We ran r²SCAN on SrRh4As12 [Im-3] and found that its superconducting gap is 0.77 meV, its gap spread is 50 %, its London penetration depth is 120 nm, its coherence length is 41 nm, its Sommerfeld coefficient with phonon enhancement is 35 mJ/(K² mol of formula units) and its states of both spins at Fermi level is 0.52 per eV per atom.
When electrons in SrPdSi [P2$_1$3] is calculated with r2SCAN with spin–orbit coupling (remark: The undoped crystal's own electrons and holes change the coefficient by 10 μV/K or more up to 10²¹ per cm³ at 300 K, up to 10²¹ at 600 K and up to 10²¹ at 900 K, and the second set's often at heavier doping and lower temperature too. Those values, of which some even have their sign reversed, hang on the overlap, and on giving electrons and holes the same relaxation time. HSE06 gives these bands no gap), the Seebeck coefficient at 300 K (doping 1e+18 per cm³) is 9 μV/K, the Seebeck coefficient at 300 K (doping 1e+19 per cm³) is 9 μV/K, the Seebeck coefficient at 300 K (doping 1e+20 per cm³) is 9 μV/K and the Seebeck coefficient at 300 K (doping 1e+21 per cm³) is 9 μV/K.
When H$_{\mathrm{i}}$ in MgCdSi$_2$As$_4$ [I$\bar{4}$] (in the growth that favours it most) is calculated with r2SCAN with HSE06 band edges, the formation energy with Fermi level at valence band top (charge +1) is 0.77 eV and the formation energy with Fermi level at valence band top (charge -1) is 2.78 eV.
We ran r²SCAN on Ba2RuPbS6 [P4/mmm] (at 2 GPa) and found that its volume is 24.5 Å³ per atom.
When Hf2PdCu [P4/mmm] is calculated with r²SCAN, the width of hyperbolic range is 0.00 eV and the mean interband ε2 from 800 to 2500 nm is 47.
We ran r²SCAN on Y3CAs [Cmcm] and found that its mean Bader charge (Y) is 1.53 e, its mean Bader charge (C) is -2.39 e and its mean Bader charge (As) is -2.08 e.
When ZnSn [P6$_3$/mmc] is calculated with r²SCAN, the unscreened plasma energy of free electrons is 8.29 eV, the least unscreened plasma energy over polarisations is 8.19 eV, the lowest plasmon is 12.77 eV, the plasmonic quality −ε1/ε2 at 633 nm is 1.7, the sunlight absorbed by an opaque piece is 16 % and the daylight through a 10 nm film is 19 %.
We ran HSE on an interfacial Pb_Ge or Pb_Si defect in the Si$_{0.5}$Ge$_{0.5}$/Si(110) heterostructure (1.19×10¹⁴ per cm²) (remark: the alloy is an ordered stand-in) and found that its segregation energy (from the interior of Si) is -0.01 eV, its segregation energy (from the interior of Si0.5Ge0.5) is -0.02 eV, its partition energy (inside Si0.5Ge0.5 less inside Si) is 0.01 eV and its shift of the band offsets (Si0.5Ge0.5 less Si) is -0.01 eV.
When the (10$\bar{1}$4) BeB$_{12}$C$_2$ surface [R$\bar{3}$m] (terminated by a half-occupied layer of Be over 3 B) is calculated with r²SCAN, the work function is 5.04 eV.
We ran r²SCAN on the (011) U$_3$O$_8$(OH)$_2$ surface [P$\bar{1}$] and found that its surface ionization energy is 7.38 eV.
When Y$_5$MgAu$_4$ [P4/mmm] is calculated with r²SCAN, the interband ε2 (3 eV) is 6.7 and the interband ε2 (5 eV) is 6.2.
We ran r2SCAN+rVV10 on PdSe$_6$Cl$_2$ [P2$_1$/c] and found that its mean electron mass is 1.20 electron masses.
We ran r²SCAN on SrGaGe [P3m1] and found that its wavelength (dip in reflectance) is 440 nm and its reflectance (dip in reflectance) is 38 %.
When P63/mmc Ti2AlC(0001) on P2/c YTaO4(010) is calculated with r2SCAN+rVV10 (remark: this method failed a lab check: work of separation), the work of separation is 2.40 J/m².
When Sr$_5$Ca$_4$MgTe$_{10}$ [P2/m] is calculated with Meep, on r2SCAN with the gap of HSE06, the wire-grid extinction ratio at 248 nm is 47.1 dB and the wire-grid transmittance at 248 nm is 40 %.
We ran r2SCAN with HSE06 band edges on V$_{\mathrm{O}}$ in 3R delafossite YCuO$_2$ (remark: further charges may be stable) and found that its emission width at 300 K (electron capture at charge +1) is 0.49 eV.
We ran HSE on KPbPtBr$_6$ [P1] and found that its calculated least direct gap is 1.65 eV.
When KNbOBr$_2$Cl$_2$ [C2] is calculated with r2SCAN+rVV10, the field gradient Vzz (K) is -0.39 ×10²¹ V/m², the field gradient's asymmetry (K) is 0.95, the quadrupole coupling size (K) is 0.568 MHz, the highest NQR line (K) is 0.324 MHz, the field gradient Vzz (Nb) is -13.2 ×10²¹ V/m² and the field gradient's asymmetry (Nb) is 0.17.
We ran DD-RSH-CAM on Ga$_{\mathrm{Ca}}$ in Ca$_6$GaN$_5$ [P6$_3$/mcm] and found that its transition level above valence band (+1/0) is 2.07 eV and its transition level below conduction band (+1/0) is 0.03 eV.
When Pnma YScO3(110) on R-3 La4Ti3O12(0001) is calculated with r2SCAN+rVV10 with HSE06 band edges, the valence offset (film less substrate) is 0.722 eV and the conduction offset (film less substrate) is 2.53 eV.
When Mo$_3$Nb [Cmcm] is calculated with PET-OMAD-S (machine-learned potential), the shear modulus (Hill average) is 80.55 GPa, the Young's modulus (Hill average) is 216.6 GPa, the Poisson's ratio (Hill average) is 0.345, the longitudinal speed of sound in a polycrystal is 5.828 km/s, the transverse speed of sound in a polycrystal is 2.837 km/s and the elastic Debye temperature is 378.2 K.
When Ba$_3$Bi(BO$_3$)$_3$ [R$\bar{3}$] is calculated with r²SCAN, the volume is 14.7 Å³ per atom.
We ran r²SCAN on LaRh$_3$Cu$_2$ [P6/mmm] and found that its resistivity times mean free path along worst axis is 16.5 ×10⁻¹⁶ Ω m².
We ran r2SCAN with spin–orbit coupling on electrons in Ca2TiO4 [Pnma] and found that its Seebeck coefficient at 300 K (doping 1e+18 per cm³) is -506 μV/K, its Seebeck coefficient at 300 K (doping 1e+19 per cm³) is -310 μV/K, its Seebeck coefficient at 300 K (doping 1e+20 per cm³) is -134 μV/K and its Seebeck coefficient at 300 K (doping 1e+21 per cm³) is -34 μV/K.
When cubic NdAlO$_3$ is calculated with r²SCAN, the electron Frohlich coupling is 1.97, the electron polaron binding is 131 meV, the electron polaron mass is 0.61 m_e, the hole Frohlich coupling is 3.16, the hole polaron binding is 214 meV and the hole polaron mass is 2.9 m_e.
When a Hf$_{\mathrm{Si}}$-Na$_{\mathrm{i}}$ pair in α-quartz SiO$_2$ is calculated with r²SCAN, the metastable transition level above valence band (+1/0) is 5.89 eV.
We ran r2SCAN+U+rVV10 on TlIn$_2$TiBr$_6$ [P$\bar{1}$] and found that its site moments (Ti) is 0.88 μB.
We ran r2SCAN with spin–orbit coupling on AgBiMo$_2$O$_8$ [I$\bar{4}$m2] and found that its undoped Seebeck coefficient (900 K) is -827 μV/K.
We ran r2SCAN+U+rVV10 on AgCu$_5$Br$_{12}$ [P$\bar{1}$] and found that its calculated band gap is 0.59 eV.
We ran r2SCAN with spin–orbit coupling on Mg$_2$CrN$_3$ [Cmc2$_1$] and found that its spin magnetisation is 0.17 T.
When CuCoP$_2$O$_7$ [P1] is calculated with r2SCAN+U, the density is 4.08 g/cm³ and the energy above competing phases is 25 meV/atom.
When interstitial H in Sr2Al6O11 [Pnnm] is calculated with DD-RSH-CAM, the transition level above valence band (+1/-1) is 5.53 eV and the transition level below conduction band (+1/-1) is 2.61 eV.